Ti2PTe2 in R-3m; r2SCAN+rVV10; conventional cell volume (hexagonal axes): 331.9 Å³; number of formula units Z: 3
Nd3InN in Pm-3m; r2SCAN+rVV10; volume of the unit cell (Z = 1): 128.4 Å³
SrRh4Zn6 in P-6m2; GGA-PBEsol; unit cell volume: 176.4 Å³; number of atoms in the cell: 11; volume per atom: 16.04 Å³
SbFeSe3 in R3c; GGA-PBEsol; unit cell volume (hexagonal axes): 663.3 Å³; number of formula units Z: 6
calcium titanate-type magnesium aluminium oxide; GAM; cell volume V: 246.7 Å³; number of atoms in the cell: 28
PbSnTeSe in R3m; r2SCAN+rVV10; cell volume V (hexagonal axes): 364.0 Å³; number of atoms in the cell: 12
SrGa2 (strontium digallide) in P6/mmm; LAK; unit-cell volume (3 atoms): 79.76 Å³; volume per atom: 26.59 Å³
YAu2InSe5 in P-1; r2SCAN+rVV10; unit cell volume (54 atoms): 1489 Å³; volume per atom: 27.57 Å³
NaZrS2 in R3m; GGA-PBE; conventional cell volume (hexagonal axes, Z = 3): 243.7 Å³
perovskite-type rubidium niobate in Amm2; DFT-LDA; volume of the conventional unit cell (Z = 2): 129.3 Å³; volume per atom: 12.93 Å³
PtNiCuAl3 in P4mm; GGA-PBEsol; volume of the unit cell (Z = 1): 77.96 Å³
MoP2O6 in C2/c; r2SCAN+U; unit cell volume: 1041 Å³; number of atoms in the cell: 72
β-HgS in F-43m; SCAN; unit cell volume: 206.6 Å³; number of atoms in the cell: 8; volume per atom: 25.82 Å³
CaTiO3 (calcium titanium trioxide) in P4mm; GGA-PBEsol; unit cell volume (5 atoms): 58.17 Å³
Ni2Ga2Ge in P-3m1; GGA-PBEsol; volume of the unit cell: 68.20 Å³; number of atoms in the cell: 5
KCaAt3 in P63/mmc; r2SCAN+D3(BJ)-ATM; cell volume V (Z = 2): 478.4 Å³
PtPdSi in P42/mmc; GGA-PBE; volume of the conventional unit cell (Z = 2): 94.20 Å³
PdZnP4 in Pc; PET-MAD-S 1.6 (machine-learned potential); volume of the conventional unit cell: 204.3 Å³; number of atoms in the cell: 12; volume per atom: 17.03 Å³
In2SnGeGa2Te6 in Amm2; r²SCAN; volume of the conventional unit cell: 691.7 Å³; number of formula units Z: 2
LaZrGe in I4/mmm; r²SCAN; volume of the conventional unit cell (Z = 4): 312.0 Å³; volume per atom: 26.00 Å³
MgCd8 in I4/mmm; GGA-PBEsol; unit cell volume (Z = 2): 374.6 Å³
Ir7Zn in Fm-3m; r²SCAN; unit-cell volume (Z = 4): 451.5 Å³
Zn6S5Se in C222; HISS; volume of the unit cell (Z = 2): 481.7 Å³; volume per atom: 20.07 Å³
YSc2SbO4 in P4/mmm; GGA-PBE; unit cell volume: 135.2 Å³; number of atoms in the cell: 8
zinc-blende AlP in F-43m; GGA-PBE; unit cell volume (8 atoms): 167.2 Å³
BaZrAsPO8 in Cm; HSE; volume of the unit cell: 376.8 Å³; number of formula units Z: 2; volume per atom: 15.70 Å³
half-Heusler TiPtSn in F-43m; r2SCAN+rVV10; unit cell volume: 234.7 Å³; number of formula units Z: 4
RuCuBi2O6 in R3; GGA-PBEsol (remark: not the ground state; doubtful: the cell's symmetry or starting geometry may have kept it from a lower structure); cell volume V (hexagonal axes, 30 atoms): 392.4 Å³
CaNiPd4Zn4 in P4/m; r²SCAN; unit cell volume (10 atoms): 147.6 Å³; volume per atom: 14.76 Å³
TiTc in Pm-3m; r²SCAN; unit cell volume: 29.58 Å³; number of formula units Z: 1
Ba4MgO5 in I4/m; MACE-MPA-0 (machine-learned potential); unit cell volume: 390.0 Å³; number of formula units Z: 2
Tl2Y2PaSe6 in C2/m; r2SCAN+rVV10; conventional cell volume (Z = 2): 686.4 Å³